At the DFT (r2SCAN) level, K2AuTeO6 in C2/m shows a nearest-neighbour Te–O distance of 1.85 Å, a nearest-neighbour Au–O distance of 1.96 Å and a nearest-neighbour K–O distance of 2.62 Å. At the r²SCAN, for the best-conducting or the mean polarisation level, Ti2FeSi2 in C2/m (wavelength: 633, thickness: 10) (remark: above a zero of ε1 at 0.35 eV that is too damped to count) shows an energy ħω_pl of the lowest plasma resonance (highest-conductivity or mean polarisation) of 19.21 eV.